indium aluminum arsenide (In3Al2As5) (R3m) | PET-OMAD-S+D3(BJ) (machine-learned potential) | unit cell volume (hexagonal axes) 757.7 Å³ | number of atoms in the cell 30 | volume per atom 25.26 Å³